Simulation summary

DFT-r2SCAN run on BaS7 [C2] finished: magnetic moment = 0.00 μB per formula unit
DFT-r2SCAN run on Cu2PtPd3Mg2 [No. 119] finished: magnetic moment per formula unit = 0.00 μB